## TaNb6Pd (Pm-3)
PBEsol+DMFT results
Sommerfeld coefficient γ: 36.168 mJ/(mol K²)

## SrPd₂SnP (I4mm)
PBEsol+DMFT results
Sommerfeld coefficient γ: 4.015 mJ/(mol K²)